Compound & Space group & Functional & Result \\
\hline
SrPdBr$_6$ & No. 148 & PET-OMAD-S (machine-learned potential) & unit cell volume (hexagonal axes) 703.6 Å³; number of atoms in the cell 24 \\
LiLuS$_2$ & No. 166 & HISS & unit cell volume (hexagonal axes, 12 atoms) 232.7 Å³ \\